Simulation summary

Task: estimate the r2SCAN meta-GGA result for the (10-10) surface of NiAs-type PtSb (space group P63/mmc) (ending in Sb over 2 Pt).
Answer: surface formation energy 0.6 J m-2

Q: What does HSE12 give for the (100) surface of wurtzite-derived Mg2SbN3 (space group Cmc21) (10.3 Å film) (remark: doubtful: it includes the strain energy of another functional's geometry)?
A: The surface formation energy is 1.4 J m-2.

Task: estimate the r2SCAN meta-GGA result for a (10-10)-oriented surface of AlPd₄Ca (space group P6/mmm).
Answer: surface formation energy 1.3 J m-2

Q: What does r2SCAN meta-GGA give for the (310) surface of Ti5Mn7Sn4 (space group P-43m)?
A: The surface formation energy is 1.5 J m-2.

Q: What does GGA-PBEsol give for a (010)-oriented surface of Al₂Ti (space group Pmmn) (film thickness 5.6 Å)?
A: The surface formation energy is 1.7 J m-2.

Task: estimate the r2SCAN meta-GGA result for a (112)-oriented surface of SnGaMn (space group I4/mmm).
Answer: surface formation energy 0.8 J m-2

Task: estimate the r2SCAN+rVV10 result for a (100)-oriented surface of Be₄CdTe₅ (space group I-4m2) (terminated by Be4CdTe5 over Be4CdTe5).
Answer: surface formation energy 0.5 J m-2

Task: estimate the r2SCAN+rVV10 result for the (100) surface of Zr2Pd (space group I4/mcm).
Answer: surface formation energy 2.1 J m-2

Task: estimate the r2SCAN meta-GGA result for a (211)-oriented surface of ZnAg₂GeTe₄ (space group I-42m).
Answer: surface formation energy 0.3 J m-2

Task: estimate the r2SCAN meta-GGA result for a (11-26)-oriented surface of Co₉Zr₂Th (space group R-3m).
Answer: surface formation energy 2.1 J m-2

Task: estimate the r2SCAN meta-GGA result for a (0001)-oriented surface of Pt₈K₂Rb (space group P6₃/mmc).
Answer: surface formation energy 0.9 J m-2

Task: estimate the DFT-LDA result for the (010) surface of CsAuTe2Se (space group C2/c) (13.2 Å film) (remark: doubtful: it includes the strain energy of another functional's geometry).
Answer: surface formation energy 0.2 J m-2

Q: What does r2SCAN meta-GGA give for the (100) surface of Co21In2B6 (space group Fm-3m)?
A: The surface formation energy is 2.2 J m-2.

Task: estimate the r2SCAN+rVV10 result for a (110)-oriented surface of SnLi₂Se₃ (space group Cc).
Answer: surface formation energy 0.4 J m-2

Q: What does r2SCAN meta-GGA give for a (001)-oriented surface of Ni₁₂Fe₃Li (space group P4/mmm)?
A: The surface formation energy is 2.0 J m-2.

Task: estimate the r2SCAN+rVV10 result for the (213) surface of In4As3S (space group I-42m).
Answer: surface formation energy 0.5 J m-2

Task: estimate the BLYP+D3 result for a (100)-oriented surface of LiCl₂ (space group P-1) (film thickness 17.5 Å) (remark: doubtful: it includes the strain energy of another functional's geometry).
Answer: surface formation energy 0.3 J m-2

Q: What does r2SCAN meta-GGA give for a (112)-oriented surface of GaNi₆Co (space group P4/mmm)?
A: The surface formation energy is 2.0 J m-2.

Task: estimate the r2SCAN meta-GGA result for the (110) surface of Ba4SrZn5 (space group P4/mmm) (8.4 Å film).
Answer: surface formation energy 0.5 J m-2

Q: What does r2SCAN+D4 give for a (010)-oriented surface of VS₂Cl₂ (space group P-1)?
A: The surface formation energy is 0.2 J m-2.

Task: estimate the r2SCAN meta-GGA result for the (100) surface of InGa3O6 (space group Cm).
Answer: surface formation energy 0.6 J m-2

Task: estimate the r2SCAN meta-GGA result for a (001)-oriented surface of In₃Rh (space group P4₂/mnm) (terminated by In over RhIn).
Answer: surface formation energy 1.0 J m-2

Task: estimate the r2SCAN+rVV10 result for the (0001) surface of TlSn4Se8 (space group R-3m).
Answer: surface formation energy 0.1 J m-2

Q: What does r2SCAN meta-GGA give for a (100)-oriented surface of Gd₂Ba₂O₅ (space group P4mm)?
A: The surface formation energy is 0.7 J m-2.

Task: estimate the r2SCAN meta-GGA result for a (010)-oriented surface of Al₃Fe₃Mn₂ (space group Immm).
Answer: surface formation energy 1.9 J m-2

Q: What does r2SCAN meta-GGA give for a (001)-oriented surface of MnIn₈P₇F₄₈ (space group P1)?
A: The surface formation energy is 0.1 J m-2.

Q: What does r2SCAN meta-GGA give for the (103) surface of UFe2Si2 (space group I4/mmm) (ending in Fe over Si)?
A: The surface formation energy is 1.6 J m-2.

Q: What does GGA-PBEsol give for a (100)-oriented surface of RhRuSrP₂ (space group I-4m2) (film thickness 3.9 Å)?
A: The surface formation energy is 1.5 J m-2.

Task: estimate the MACE-MPA-0 (machine-learned potential) result for a (001)-oriented surface of TaTiB₃ (space group Cmcm) (film thickness 9.2 Å).
Answer: surface formation energy 3.6 J m-2

Q: What does r2SCAN meta-GGA give for a (10-11)-oriented surface of GaPt₂Er (space group P6₃/mmc)?
A: The surface formation energy is 1.5 J m-2.

Task: estimate the GGA-PBEsol result for a (110)-oriented surface of RhTa₈ (space group I4/mmm) (film thickness 13.6 Å).
Answer: surface formation energy 2.9 J m-2

Task: estimate the r2SCAN meta-GGA result for a (210)-oriented surface of Ag₃GeO₄ (space group P-43n).
Answer: surface formation energy 0.7 J m-2